MnPt2AsF3 (Imma) by r2SCAN+rVV10 -> unit cell volume (Z = 4) 428.1 Å³, volume per atom 15.29 Å³
CoSn₂ (Fm3̄m) by PBEsol -> cell volume V 229.0 Å³, number of formula units Z 4, volume per atom 19.08 Å³
CaLaGa₃O₇ (Cmm2) by r²SCAN -> unit-cell volume 667.2 Å³, number of atoms in the cell 48
Ca₃Y₂Sb₄ (Pnma) by r²SCAN -> unit cell volume (Z = 4) 1078 Å³
Mg₃SSe₂ (P3m1) by MACE-MPA-0+D3(BJ) (machine-learned potential) -> unit cell volume 149.5 Å³, number of atoms in the cell 6, volume per atom 24.92 Å³
Ga₈P₄As₃Sb (P3m1) by LDA -> volume of the conventional unit cell 345.4 Å³, number of formula units Z 1
Sr₃WO₆ (R3̄) by r2SCANh -> conventional cell volume (hexagonal axes, Z = 6) 954.6 Å³
Ga₄Al₄P₃N₅ (I4̄2m) by LDA -> cell volume 433.6 Å³, number of atoms in the cell 32
MoSiC₂ (P3m1) by MACE-MPA-0 (machine-learned potential) -> volume of the unit cell (12 atoms) 138.6 Å³
TaWRu₄Ir₂ (C2/m) by rVV10 -> volume of the conventional unit cell (Z = 2) 241.5 Å³
δ-TiH₂ (Fm3̄m) by MACE-MPA-0 (machine-learned potential) -> unit cell volume (12 atoms) 85.09 Å³, volume per atom 7.091 Å³
Cu2GaFeS4 (C2) by r²SCAN -> volume of the unit cell 295.4 Å³, number of atoms in the cell 16
Bi₄TeS₅ (P2₁/m) by r2SCAN+rVV10 -> cell volume 536.8 Å³, number of atoms in the cell 20
antifluorite Rb2O (Fm-3m) by PET-MAD-S 1.6+D3(BJ) (machine-learned potential) -> unit cell volume (Z = 4) 301.7 Å³, volume per atom 25.14 Å³
NiZr (Pm3̄m) by PET-OMat-S (machine-learned potential) -> cell volume 32.94 Å³, number of atoms in the cell 2, volume per atom 16.47 Å³
RbNa2Li3P2 (R-3m) by PBEsol+D3(BJ) -> cell volume V (hexagonal axes) 506.7 Å³, number of atoms in the cell 24